DFT results

r²SCAN predicts that HfV4Mo5 (space group P4/mmm) has a wavelength of the reflectance dip of 430 nm and a minimum reflectance of the dip of 54 %.
r²SCAN gives Sc₂LaO₂N (space group P-3m1, No. 164) a wavelength of the reflectance dip of 410 nm and a minimum reflectance of the dip of 5 %.